DFT results

crystal, space group, functional, result
Ru11Co5, P4/mmm, r2SCAN meta-GGA, net moment per formula unit 23.67 μB
GaHgAsS, Pmn21, r2SCAN+rVV10, total magnetic moment 0.00 μB/formula unit
B2 FeCo, -, WC, total spin moment per formula unit 4.51 μB
SbSBr, Pmmn, r2SCAN+D4, total magnetization per formula unit 0.00 μ_B